According to HSE06 hybrid DFT, AlB7Sb8 in Imm2 has a cell volume V of 650.2 Å³ and a number of atoms in the cell of 32.
At the HSE06 hybrid DFT level, Hg1 Mg1 Zr1 in P4/nmm shows a unit cell volume (6 atoms) of 129.8 Å³.
According to r2SCAN+rVV10, Cl6 K2 Th1 in P-3 has a cell volume V (9 atoms) of 261.5 Å³.
At the r2SCAN+rVV10 level, Cl4 Co1 Fe1 in Imma shows a cell volume (Z = 4) of 497.5 Å³.
According to rVV10, Br2 Cl1 Y1 in C2/m has a unit cell volume (16 atoms) of 533.0 Å³.
According to PET-OMat-S (machine-learned potential), InBGe in P63/mmc has a unit cell volume of 115.6 Å³ and a number of atoms in the cell of 6.
At the r2SCAN+rVV10 level, Ga2 Ni4 Ti1 Y1 in P-6m2 shows a unit cell volume (Z = 1) of 115.4 Å³.
According to optB88-vdW, Mg1 O1 in Pm-3m has a unit-cell volume of 18.99 Å³ and a number of atoms in the cell of 2.
At the DFT (PBEsol) level, Nb2 O6 Sc1 in P-1 shows a volume of the unit cell (Z = 2) of 211.4 Å³.
At the PBE+D3(BJ) level, I1 Li3 S1 in R3 shows a unit cell volume (hexagonal axes) of 300.8 Å³ and a number of formula units Z of 3.
According to r2SCAN+rVV10, Hg3 Ni2 Zr1 in P6/mmm has a conventional cell volume (Z = 1) of 108.5 Å³.
At the r2SCAN meta-GGA level, Bi1 La2 Rh4 Sn3 in P-4m2 shows a unit-cell volume of 222.9 Å³ and a number of formula units Z of 1.
At the r2SCANh level, monoclinic CrCl3 shows a cell volume V (Z = 4) of 376.8 Å³.
According to PET-OMat-S (machine-learned potential), N4 Te1 Zn3 in Pmn2_1 has a unit-cell volume (16 atoms) of 208.0 Å³.
According to HSE06+D3, chalcopyrite ZnGeP2 in I-42d has a cell volume (16 atoms) of 310.1 Å³.
At the HSE06 hybrid DFT level, Ga4 In3 Sb3 Te6 in F222 shows a unit cell volume (64 atoms) of 2154 Å³.